Simulation summary

formula & symmetry & case & theory & result \\
\hline
Ta3Mo2Au & P4/mmm & - & r2SCAN & absorption of a small sphere in water (400 to 700 nm) 11 μm²/μm³; absorption of a small sphere in water (700 to 1350 nm) 4.0 μm²/μm³ \\
YMnGe & P4/nmm & (001) surface, slab thickness = 14.3 Å & PBEsol+DMFT & largest lasting moment of a d shell in the paramagnet 2.444 μB; largest instantaneous moment of a d shell 2.923 μB \\
Si (100) [Fd-3m] on Sr2TiO4 (001) [I4/mmm] & - & - & r²SCAN+rVV10 & work of separation 2.20 J/m²; shortest distance across 1.74 Å; interface dipole 4.11 eV \\
TaV2Pt & Ama2 & - & r2SCAN & net moment 0.00 μB per atom \\
Zr2Pd3Pt4 & C2/m & - & r2SCAN & states at the Fermi level 0.54 per eV per atom \\
CsHSe & R3m & (11-20) surface, slab thickness = 11.2 Å & HSE06 & calculated band gap 3.66 eV \\
Cd2Si2Bi3Sb & C2 & - & PBEsol & bulk modulus 40 GPa \\
SrSnAs & P4/nmm & - & r²SCAN+rVV10 & reflectance (450 nm) 31 %; reflectance (550 nm) 42 %; reflectance (633 nm) 47 %; reflectance (650 nm) 45 % \\